Computed values

When a crystal of SnS with sodium doping of 10^19.4 per cm³, thermally annealed at 350 °C following 700 °C growth at anion share 1 under hydrogen at 10^−4 bar is calculated with VASP (PBEsol) (remark: hydrogen from H2 or its compound with the anion, whichever gives it the lower chemical potential; in holes, at the solubility limit), the log10 of the maximum achievable doping in cm⁻³ is 20.74.
We ran HSE (33% exact exchange) defect energies in mass action on SnSe:Na ([Na] = 10^19.95 cm⁻³, growth temperature 700 °C, anion share 1) (remark: in holes, at the solubility limit) and found that its log10 of the maximum achievable doping in cm⁻³ is 20.15.
When Ge, doped with 10^20.2 cm⁻³ Ga, grown at 600 °C is calculated with our DFT code (r2SCAN) (remark: in holes, at the solubility limit), the log10 of the maximum achievable doping in cm⁻³ is 20.75.
We ran VASP (PBEsol) on GaSe, doped with 10^18 cm⁻³ Zn, grown at 800 °C with anion share 1 (remark: in holes, at the solubility limit) and found that its log10 of the maximum achievable doping in cm⁻³ is 17.98.
When GaSb:Zn ([Zn] = 10^20.15 cm⁻³, growth temperature 700 °C, anion share 0.75) is calculated with VASP (PBEsol) (remark: in holes, at the solubility limit), the log10 of the maximum achievable doping in cm⁻³ is 20.75.
We ran HSE (33% exact exchange) defect energies in mass action on GaAs:Be ([Be] = 10^17 cm⁻³, growth temperature 1000 °C, anion share 0.6) (remark: in holes, at the solubility limit) and found that its log10 of the maximum achievable doping in cm⁻³ is 20.24.
When WS2 with 5% MoS2, doped with 10^20.6 cm⁻³ Nb, grown at 1100 °C with anion share 0.87 is calculated with VASP (PBEsol with hybrid band edges) (remark: in holes, at the solubility limit), the log10 of the maximum achievable doping in cm⁻³ is 20.55.
We ran VASP (PBEsol with hybrid band edges) on WSe$_{2}$:Nb ([Nb] = 10^20.4 cm⁻³, growth temperature 1000 °C, anion share 0.7) (remark: in holes, at the solubility limit) and found that its log10 of the maximum achievable doping in cm⁻³ is 20.78.